Simulation summary

- C6H16Cu2N2O12 (P-1, #2): r²SCAN+rVV10 formation energy relative to the convex hull 108 meV atom⁻¹, cohesive energy 4.39 eV per atom, calculated density 2.19 g/cm³
- SrMgCr2O8 (P-3m1): r²SCAN formation energy relative to the convex hull 22 meV atom⁻¹, cohesive energy 5.16 eV per atom, calculated density 3.28 g/cm³
- AcIn(PO4)2 (P-3): r²SCAN formation energy relative to the convex hull 30 meV atom⁻¹, cohesive energy 5.71 eV per atom, calculated density 5.51 g/cm³, DFT+SOC formation energy -2.759 eV per atom
- C17H17ClO4 (P-1, #2): r²SCAN+rVV10 formation energy relative to the convex hull 198 meV atom⁻¹, cohesive energy 4.95 eV per atom, calculated density 1.48 g/cm³
- Tl3CeY3Se8 (R-3m): r²SCAN+rVV10 formation energy relative to the convex hull 39 meV atom⁻¹, cohesive energy 4.70 eV per atom, calculated density 6.01 g/cm³, DFT+SOC formation energy -1.601 eV per atom
- F6RhSc (R-3, #148): r²SCAN formation energy relative to the convex hull 22 meV atom⁻¹, cohesive energy 4.85 eV per atom, calculated density 4.11 g/cm³
- Ac2FeMgO6 (C2/m, #12): r²SCAN+U formation energy relative to the convex hull 0.0 meV atom⁻¹, calculated density 8.39 g/cm³, DFT+SOC formation energy -2.989 eV per atom
- F12Mg3NpRb2 (R-3m, #166): r²SCAN formation energy relative to the convex hull 54 meV atom⁻¹, cohesive energy 4.87 eV per atom, calculated density 4.55 g/cm³, DFT+SOC formation energy -3.674 eV per atom
- KMo2O8Sb (P-1, #2): r²SCAN formation energy relative to the convex hull 0.0 meV atom⁻¹, cohesive energy 5.15 eV per atom, calculated density 4.29 g/cm³, DFT+SOC formation energy -2.030 eV per atom
- Ba3HoRu2O9 (P63/mmc): r²SCAN (remark: 4f levels left out) formation energy relative to the convex hull 0.0 meV atom⁻¹, calculated density 7.04 g/cm³, total magnetic moment μ_tot excluding 4f electrons 0.00 μB per formula unit
- AgCsHfSeTe2 (P2_1/m, #11): r²SCAN+rVV10 formation energy relative to the convex hull 0.0 meV atom⁻¹, cohesive energy 4.14 eV per atom, calculated density 6.68 g/cm³, DFT+SOC formation energy -1.073 eV per atom
- Li2UCl6 (P-31c): r²SCAN+rVV10 formation energy relative to the convex hull 27 meV atom⁻¹, cohesive energy 4.05 eV per atom, calculated density 3.58 g/cm³, DFT+SOC formation energy -2.137 eV per atom
- CaMgO4Zn2 (I-42m, #121): r²SCAN formation energy relative to the convex hull 115 meV atom⁻¹, cohesive energy 4.51 eV per atom, calculated density 4.18 g/cm³
- Cl2I2In2Pb (C2/m, #12): r²SCAN+rVV10 formation energy relative to the convex hull 72 meV atom⁻¹, cohesive energy 2.84 eV per atom, calculated density 5.20 g/cm³, DFT+SOC formation energy -0.806 eV per atom
- BeCuGaSe3 (Cm, #8): r²SCAN formation energy relative to the convex hull 27 meV atom⁻¹, cohesive energy 3.69 eV per atom, calculated density 5.20 g/cm³
- AsP3 (Cm): r²SCAN+rVV10 formation energy relative to the convex hull 29 meV atom⁻¹, cohesive energy 3.40 eV per atom, calculated density 3.37 g/cm³